First-principles data

r²SCAN predicts that Cu2PdSe4 [Imma] has an energy above hull (E_hull) of 49 meV atom⁻¹, a crystal binding energy relative to isolated atoms of 3.35 eV/atom, a density of states at the Fermi level of 0.59 per eV per atom, a bare electronic specific heat coefficient γ of 9.80 mJ/(mol K²) and a density of 6.58 g/cm3.
r²SCAN gives GeMnPd [#62] an energy above hull (E_hull) of 21 meV atom⁻¹, a crystal binding energy relative to isolated atoms of 4.12 eV/atom, a density of states at the Fermi level of 0.46 per eV per atom, a bare electronic specific heat coefficient γ of 3.27 mJ/(mol K²) and a density of 8.38 g/cm3.